Calculations on HfNb3Mn8 (Cm) with DFT-r2SCAN yield a field gradient Vzz (Hf) of -5.98 ×10²¹ V/m², a field gradient's asymmetry (Hf) of 0.48, a quadrupole coupling size (Hf) of 487 MHz and a highest NQR line (Hf) of 102 MHz.

Calculations on SrNbO₃(010) (Pnma) on a Pb(100) (Fm3̄m) substrate with r2SCAN+rVV10 yield a work of separation of 0.994 J/m², a shortest distance across of 3.41 Å and a contact potential of -1.58 eV.

With r2SCAN+rVV10, we obtain for VOSe (P3m1) a colour CIELAB (L*) of 69, a colour CIELAB (a*) of -4, a colour CIELAB (b*) of 3 and a colour CIELAB (C*) of 5.

Calculations on Cu₃K₂P₄O₁₂F₄ (P2₁/c) with r2SCAN+U yield an other spins edge below the valence band top of 0.17 eV and an other spins edge above the conduction band bottom of 0.20 eV.

With DFT-r2SCAN, we obtain for Pr(SO4)(OH) (P21/c) an electron mass (at 15° from the normal to the ab plane) of 1.4 m_e, an electron mass (at 15° from a) of 2.4 m_e and an electron mass (along b) of 11 m_e.

Calculations on ThBa₂S₆ (P4₂/nmc) with r2SCAN+rVV10 yield a shear modulus of 12 GPa and a Young's modulus of 34 GPa.

With DFT-r2SCAN, we obtain for Ta2Al3 (Cmcm) (at 20 GPa) a lattice constant a of 2.743 Å, a lattice constant b of 24.93 Å, a lattice constant c of 4.285 Å, a density of 10.04 g/cm³, a mean distance to the nearest neighbour of 2.558 Å and a shortest distance from Ta to its first shell of neighbours of 2.651 Å.

With DFT-r2SCAN, we obtain for MnAg₂S₃ (Cc) a nearest neighbours (Mn–S) of 2.20 Å and a nearest neighbours (Ag–S) of 2.48 Å.

With r2SCAN+SOC, we obtain for positive charge carriers (holes) in PbS₃ (P2₁/m) (remark: The undoped crystal's own electrons and holes change the coefficient by 10 μV/K or more up to 10¹⁸ per cm³ at 600 K and up to 10¹⁹ at 900 K, and the second set's often at heavier doping and lower temperature too. Those values hang on the gap, and on giving electrons and holes the same relaxation time. r2SCAN usually makes a gap too narrow. HSE06 gives these bands a gap of 0.60 eV) a Seebeck coefficient at 300 K (doping 1e+18 per cm³) of 386 μV/K, a Seebeck coefficient at 300 K (doping 1e+19 per cm³) of 198 μV/K, a Seebeck coefficient at 300 K (doping 1e+20 per cm³) of 62 μV/K and a Seebeck coefficient at 300 K (doping 1e+21 per cm³) of 33 μV/K.

With DFT-r2SCAN, we obtain for RuGeSi (P6̄2m) a computed band gap of 0.00 eV.

With DFT-r2SCAN, we obtain for GaScLa₂O₆ (P2₁/c) (evaluated at temperature T = 600 K) a lattice thermal conductivity of 2.6 W/(m K), an isotopically pure lattice thermal conductivity of 2.6 W/(m K), a lattice thermal conductivity in 100 nm grains of 2.1 W/(m K), a lattice thermal diffusivity of 0.83 mm²/s, an isochoric heat capacity of 3.11 MJ/(m³ K) and a heat capacity weighted anharmonic linewidth percent of frequency of 6.2.

With r2SCAN+rVV10 with HSE06 band edges, we obtain for GeS on CdI2 an electron barrier from the lower sheet into the upper of 0.464 eV.

Calculations on LaPd4Cu2Al (R-3m) with DFT-r2SCAN yield a nearest neighbours (Pd–Al) of 2.45 Å, a nearest neighbours (Pd–Cu) of 2.55 Å and a nearest neighbours (La–Pd) of 3.02 Å.

With HSE12s, we obtain for a (001)-oriented CoRh surface (I4₁/amd) (12.9 Å slab) a computed band gap of 0.00 eV.

With DFT-r2SCAN, we obtain for Ba2Cu15Zn2 (R-3m) a mean Bader basin volume (Ba) of 22.9 Å³, a mean Bader basin volume (Cu) of 14.1 Å³ and a mean Bader basin volume (Zn) of 13.3 Å³.

With r2SCAN+rVV10, we obtain for NpCu₂Cs₃Cl₉ (C2/m) a volume of 27.4 Å³/atom.